DFT results

r2SCAN meta-GGA predicts that MgSe2O5 (Pbcn) has a vibrational entropy S_vib at T = 50 K of 12.0 J/(mol K), a vibrational entropy S_vib at T = 100 K of 42.4 J/(mol K), a vibrational entropy S_vib at T = 200 K of 107.2 J/(mol K), a vibrational entropy S_vib at T = 298 K of 161.6 J/(mol K), a vibrational entropy S_vib at T = 600 K of 280.0 J/(mol K) and a vibrational entropy S_vib at T = 1000 K of 376.0 J/(mol K).
r2SCAN meta-GGA gives BaRu(AsO4)2 (P-3) a vibrational entropy S_vib at T = 50 K of 29 J/(mol K), a vibrational entropy S_vib at T = 100 K of 82 J/(mol K), a vibrational entropy S_vib at T = 200 K of 180 J/(mol K), a vibrational entropy S_vib at T = 298 K of 260 J/(mol K), a vibrational entropy S_vib at T = 600 K of 434 J/(mol K) and a vibrational entropy S_vib at T = 1000 K of 578 J/(mol K).
r2SCAN+rVV10 predicts that Ba2CaAl2As4 (C2/m) has a vibrational entropy S_vib at T = 50 K of 40.5 J/(mol K), a vibrational entropy S_vib at T = 100 K of 117.9 J/(mol K), a vibrational entropy S_vib at T = 200 K of 238.5 J/(mol K), a vibrational entropy S_vib at T = 298 K of 320.4 J/(mol K), a vibrational entropy S_vib at T = 600 K of 472.5 J/(mol K) and a vibrational entropy S_vib at T = 1000 K of 585.9 J/(mol K).
r2SCAN+rVV10 predicts that BaC2S2O6F6 (C2/c) has a vibrational entropy S_vib at T = 50 K of 61 J/(mol K), a vibrational entropy S_vib at T = 100 K of 141 J/(mol K), a vibrational entropy S_vib at T = 200 K of 267 J/(mol K), a vibrational entropy S_vib at T = 298 K of 366 J/(mol K), a vibrational entropy S_vib at T = 600 K of 586 J/(mol K) and a vibrational entropy S_vib at T = 1000 K of 780 J/(mol K).
r2SCAN+U predicts that Mn2VF6 (P4_2/mnm) has a vibrational entropy S_vib at T = 50 K of 15.3 J/(mol K), a vibrational entropy S_vib at T = 100 K of 59.4 J/(mol K), a vibrational entropy S_vib at T = 200 K of 152.1 J/(mol K), a vibrational entropy S_vib at T = 298 K of 224.1 J/(mol K), a vibrational entropy S_vib at T = 600 K of 369.0 J/(mol K) and a vibrational entropy S_vib at T = 1000 K of 481.5 J/(mol K).
r2SCAN meta-GGA predicts that HfCoP (Pnma) has a vibrational entropy S_vib at T = 50 K of 4.5 J/(mol K), a vibrational entropy S_vib at T = 100 K of 20.4 J/(mol K), a vibrational entropy S_vib at T = 200 K of 53.4 J/(mol K), a vibrational entropy S_vib at T = 298 K of 78.3 J/(mol K), a vibrational entropy S_vib at T = 600 K of 127.5 J/(mol K) and a vibrational entropy S_vib at T = 1000 K of 165.0 J/(mol K).
r2SCAN+rVV10 gives C8H8Br2 (P2_1/c) a vibrational entropy S_vib at T = 50 K of 38 J/(mol K), a vibrational entropy S_vib at T = 100 K of 83 J/(mol K), a vibrational entropy S_vib at T = 200 K of 160 J/(mol K), a vibrational entropy S_vib at T = 298 K of 225 J/(mol K), a vibrational entropy S_vib at T = 600 K of 385 J/(mol K) and a vibrational entropy S_vib at T = 1000 K of 547 J/(mol K).
r2SCAN meta-GGA predicts that Cs2SrV4O12 (P4/mmm) has a vibrational entropy S_vib at T = 50 K of 70 J/(mol K), a vibrational entropy S_vib at T = 100 K of 180 J/(mol K), a vibrational entropy S_vib at T = 200 K of 357 J/(mol K), a vibrational entropy S_vib at T = 298 K of 490 J/(mol K), a vibrational entropy S_vib at T = 600 K of 770 J/(mol K) and a vibrational entropy S_vib at T = 1000 K of 998 J/(mol K).
r2SCAN meta-GGA gives HgCo(SCN)4 (I-4) a vibrational entropy S_vib at T = 50 K of 71 J/(mol K), a vibrational entropy S_vib at T = 100 K of 154 J/(mol K), a vibrational entropy S_vib at T = 200 K of 286 J/(mol K), a vibrational entropy S_vib at T = 298 K of 382 J/(mol K), a vibrational entropy S_vib at T = 600 K of 580 J/(mol K) and a vibrational entropy S_vib at T = 1000 K of 741 J/(mol K).
r2SCAN meta-GGA predicts that CaScAlSiO6 (C2) has a vibrational entropy S_vib at T = 50 K of 5 J/(mol K), a vibrational entropy S_vib at T = 100 K of 28 J/(mol K), a vibrational entropy S_vib at T = 200 K of 92 J/(mol K), a vibrational entropy S_vib at T = 298 K of 152 J/(mol K), a vibrational entropy S_vib at T = 600 K of 291 J/(mol K) and a vibrational entropy S_vib at T = 1000 K of 410 J/(mol K).
r2SCAN meta-GGA predicts that BaCaAl4O8 (Imm2) has a vibrational entropy S_vib at T = 50 K of 15 J/(mol K), a vibrational entropy S_vib at T = 100 K of 59 J/(mol K), a vibrational entropy S_vib at T = 200 K of 155 J/(mol K), a vibrational entropy S_vib at T = 298 K of 241 J/(mol K), a vibrational entropy S_vib at T = 600 K of 438 J/(mol K) and a vibrational entropy S_vib at T = 1000 K of 603 J/(mol K).
r2SCAN+rVV10 gives Ag2CdGeTe3Se (Cm) a vibrational entropy S_vib at T = 50 K of 84.8 J/(mol K), a vibrational entropy S_vib at T = 100 K of 174.4 J/(mol K), a vibrational entropy S_vib at T = 200 K of 295.2 J/(mol K), a vibrational entropy S_vib at T = 298 K of 371.2 J/(mol K), a vibrational entropy S_vib at T = 600 K of 508.0 J/(mol K) and a vibrational entropy S_vib at T = 1000 K of 609.6 J/(mol K).
r2SCAN+rVV10 gives In2GeSe (I-42d) a vibrational entropy S_vib at T = 50 K of 29.6 J/(mol K), a vibrational entropy S_vib at T = 100 K of 69.2 J/(mol K), a vibrational entropy S_vib at T = 200 K of 126.8 J/(mol K), a vibrational entropy S_vib at T = 298 K of 164.0 J/(mol K), a vibrational entropy S_vib at T = 600 K of 232.0 J/(mol K) and a vibrational entropy S_vib at T = 1000 K of 282.8 J/(mol K).
r2SCAN meta-GGA predicts that Ti3Zn3C (Fd-3m) has a vibrational entropy S_vib at T = 50 K of 9.1 J/(mol K), a vibrational entropy S_vib at T = 100 K of 46.2 J/(mol K), a vibrational entropy S_vib at T = 200 K of 122.5 J/(mol K), a vibrational entropy S_vib at T = 298 K of 179.9 J/(mol K), a vibrational entropy S_vib at T = 600 K of 292.6 J/(mol K) and a vibrational entropy S_vib at T = 1000 K of 380.1 J/(mol K).
r2SCAN+rVV10 predicts that W3MoSe6S2 (P3m1) has a vibrational entropy S_vib at T = 50 K of 26 J/(mol K), a vibrational entropy S_vib at T = 100 K of 95 J/(mol K), a vibrational entropy S_vib at T = 200 K of 233 J/(mol K), a vibrational entropy S_vib at T = 298 K of 336 J/(mol K), a vibrational entropy S_vib at T = 600 K of 534 J/(mol K) and a vibrational entropy S_vib at T = 1000 K of 684 J/(mol K).
r2SCAN meta-GGA predicts that Ga2SiS (I-42d) has a vibrational entropy S_vib at T = 50 K of 11.2 J/(mol K), a vibrational entropy S_vib at T = 100 K of 36.0 J/(mol K), a vibrational entropy S_vib at T = 200 K of 80.8 J/(mol K), a vibrational entropy S_vib at T = 298 K of 114.4 J/(mol K), a vibrational entropy S_vib at T = 600 K of 180.0 J/(mol K) and a vibrational entropy S_vib at T = 1000 K of 230.0 J/(mol K).